Calculated properties

DFT (PBEsol) predicts that Ag2 Cu1 In1 (No. 123) has a second-order elastic constant C13 of 93.09 GPa, a second-order elastic constant C33 of 136.2 GPa, a second-order elastic constant C44 of 42.91 GPa, a ħω_p (directional average) of 8.470 eV, an in-plane Drude plasma frequency of 8.575 eV and a ρ_0λ averaged over transport directions of 8.685 10⁻¹⁶ Ω m².

DFT (r2SCAN) predicts that RuRhGa2 (P4/mmm) has a second-order elastic constant C13 of 158.4 GPa, a second-order elastic constant C33 of 345.9 GPa, a second-order elastic constant C44 of 106.5 GPa, an isotropic Poisson ratio (VRH) of 0.299, a polycrystalline P-wave velocity of 5.827 km s⁻¹ and a transverse acoustic velocity v_T in polycrystalline form of 3.119 km s⁻¹.